Computed values

Compound  Symmetry  Theory  Unit cell volume (12 atoms) [Å³]
HfTaSi4  P21/m  DFT (PBEsol)  182.7